Simulation summary

AlIn6GaN8 in P3m1 by LDA (remark: doubtful: the gap is so narrow that the bands may be crossed or inverted) -> calculated E_g (direct) 0.092 eV
CuRhO₂ in R3̄m, temperature: 300 by Boltzmann equation in PET-MAD, on a structure that the potential relaxed and DFT didn't -> off-diagonal share of the lattice thermal conductivity at 300 K in an MLIP-based BTE calculation 0.00 %, τ_4ph⁻¹/τ_tot⁻¹ for heat-carrying phonons at T = 300 K (machine-learned potential, Boltzmann equation) 24.0 %, Λ at κ_cum/κ_L = 0.5 (MLP-based phonon BTE, 300 K) 52.4 nm, a-axis lattice thermal conductivity at 300 K (BTE, machine-learned potential) 45.16 W/m-K, MLIP-based phonon thermal conductivity in the b direction at 300 K from Boltzmann transport theory 45.16 W/m-K, κ_ph ∥ c (300 K, BTE, ML potential) 47.41 W/m-K
Ba₃Ge₂Te₆ in I4/mmm by r2SCAN+rVV10 -> calculated VBM–CBM gap 0.0 eV
Mg(VO)₂(PO₄)₂·4H₂O in I4/m by r2SCAN+U shifted to the HSE06 gap -> long-wavelength index of refraction 1.66, optical permittivity ε_opt 2.75, real refractive index (589 nm) 1.68, zero-frequency electronic birefringence Δn(0) 0.126, Δn at 589 nm 0.130, Abbe number (ν_d) 50
Pb₂CGe in P3m1 by GGA-PBEsol -> lowest optical phonon frequency at Γ (imaginary shown as negative) 14.15 cm-1
Ge(SeO3)2 in P21/c, Tb on Ge's site by r2SCAN with HSE06 band edges -> 0–0 transition energy for electron capture starting from charge state 0 4.50 eV, reorganisation energy λ for electron capture by a centre of charge 0 1.14 eV, avg. phonon energy (e⁻ capture at q = 0) 60 meV, classical barrier for nonradiative electron capture in the 0 charge state 2.47 eV, emission peak energy for radiative electron capture in charge state 0 3.36 eV, full width at half maximum of the emission band at 300 K for electron capture at charge 0 0.68 eV
RbKAuI in R3m by r2SCAN+rVV10 -> ab-plane hole mass 2.1 m₀
La₃ZrSb₅ in P6₃/mcm by r2SCAN+rVV10 -> relative change in cell parameter a (%) for a relative volume change of 1% 0.32, Δc/c_0 in percent at a ΔV/V_0 of 1% 0.35
BiScF₆ in R3̄ by HSE -> calculated VBM–CBM gap 6.8 eV
SrInP in P3m1 by r2SCAN+rVV10 -> ab-plane hole mass 0.72 m₀, c-axis hole mass m_h,c 0.11 m₀
Ge₄SnSSe₄ in R3m, +2.25% uniaxial deformation along [11̄00], cell otherwise fixed by GGA-PBEsol -> lowest optical phonon frequency at Γ (imaginary shown as negative) 39.38 cm-1
Zn₂TaN₃ in Cmc2₁ by Boltzmann equation in r2SCAN -> ratio of coherence conductivity κ_c to total lattice thermal conductivity κ_L at 300 K (BTE with the r2SCAN functional) 0.81 %, κ_ph anisotropy ratio (max/min, 300 K, r2SCAN-BTE) 1.17, smallest principal value of the lattice thermal conductivity tensor at 300 K calculated with the r²SCAN functional 21.4 W/m-K, mean fractional phonon linewidth at T = 300 K from r²SCAN Boltzmann transport calculations 0.82 %, average κ_L at 300 K (BTE, r2SCAN) 22.82 W/m-K
GaAl₃Sb₄ in P4̄3m, Sb-on-Ga antisite by DD-RSH-CAM (remark: further charges may be stable) -> (+/2+) charge transition level above the VBM 0.56 eV, (+/2+) charge transition level below the CBM 0.67 eV, (0/+) charge transition level above the VBM 0.93 eV
VNi₃(001) (I4/mmm)/AlF₃(011̄2) (R3̄c) interface by r2SCAN+rVV10 (remark: this method failed a lab check: work of separation) -> W_sep 0.812 J/m^2
Mg3PdAl3Sn2 in P-62m by r²SCAN -> electronic density of states near the Fermi level (within about 0.4 eV) 0.225 states/eV per atom
Na₂MgNbS₂F₃ in P6̄m2 by HSE -> calculated E_g (direct) 0.73 eV
AlWO₄ in I4₁md by r²SCAN -> net spin moment 0.0 μB/atom
RuAsSe in P21/c by optB88-vdW -> calculated VBM–CBM gap 0.6 eV
Cs3Sn2I2Cl5 in I4/mmm by r2SCAN+rVV10 -> average electron effective mass 0.37 m₀
Na₂Lu₃(TeO₃)₄I₃ in P2/c by r²SCAN -> EFG tensor eigenvalue V_zz for Na -1.29 ×10²¹ V/m², EFG asymmetry (Na) 0.82, magnitude of the Na quadrupole coupling constant 3.26 MHz, position of the highest-frequency peak in the sodium NQR spectrum 1.80 MHz
LiHfIrGe in F4̄3m by B3PW91 -> calculated VBM–CBM gap 2.2 eV
amorphous Co₀.₆₇Si₀.₀₉B₀.₂₄ by r²SCAN (remark: a learned potential made the glass) -> isochoric specific heat capacity from harmonic phonons at 500 K 0.521 kJ/(kg K), isochoric specific heat capacity from harmonic phonons at 600 K 0.533 kJ/(kg K)
MnZr2N3 in Immm by r²SCAN -> L* 70, color coordinate a* -3, colour coordinate b* 6, chroma in the CIE L*a*b* colour space 7
LaBi(100) (Fm3̄m)/YH₂(111) (Fm3̄m) interface by r2SCAN+rVV10 -> W_sep 1.04 J/m^2, minimum interfacial distance 2.47 Å, contact potential difference Φ(LaBi) − Φ(YH₂) 0.858 eV